crystal  space group  theory  result
BaGaBO4  Pnma  MACE-MPA-0 (machine-learned potential)  volume of the conventional unit cell 366.8 Å³; number of formula units Z 4
Pt7Pd  Fm-3m  GGA-PBEsol  volume of the conventional unit cell (32 atoms) 478.6 Å³
Co3Ag  I4/mmm  MACE-MPA-0 (machine-learned potential)  volume of the conventional unit cell 101.7 Å³; number of atoms in the cell 8
Li2In2AlGe2As  Cmc21  r²SCAN  volume of the conventional unit cell 685.1 Å³; number of formula units Z 4; volume per atom 21.41 Å³